Computed values

Rb2Be2Si2O7 in Pnn2 by r2SCAN -> total spin moment 0.00 μB per formula unit
C14H10CoN6O4 in No. 9 by r2SCAN+rVV10 -> total spin moment 0.00 μB per formula unit
NiCu47Ge6 in No. 6 by PBEsol -> total spin moment 0.00 μB per formula unit
ZnBe3Te4 in No. 215 by HSEsol -> total spin moment 0.00 μB per formula unit
LuTiTaO6 in No. 33 by r2SCAN -> total spin moment 0.00 μB per formula unit
Ti2NbO in Cmmm by r2SCAN -> total spin moment 0.00 μB per formula unit
MoFeP2 in No. 194 by r2SCAN -> total spin moment 0.00 μB per formula unit
vanadium(IV) oxyfluoride (VOF2) in No. 129 by r2SCAN+rVV10 -> total spin moment 0.00 μB per formula unit